A (001) slab of Fe2NiO4 (Pmma, #51) was studied in r2SCAN+U (remark: may be polar), where its surface energy per unit area equals 1.40 J/m^2.